Calculated properties

Calculations on the point defect As_S in ordered CdSe0.8S0.2 (space group P3m1) with the study of a defect (r2SCAN+rVV10, against HSE06's band edges, with one trapped carrier's self-interaction removed) yield an energy of formation of the defect with the Fermi energy at the gap centre, in the growth limit that favours it of 0.82 eV.

With the study of a defect (r2SCAN+rVV10, against HSE06's band edges), we obtain for the point defect Cd_Al in AlMg2AgTe4 (space group I-42m) an energy of formation of the defect with the Fermi energy at the gap centre, in the growth limit that favours it of 0.18 eV.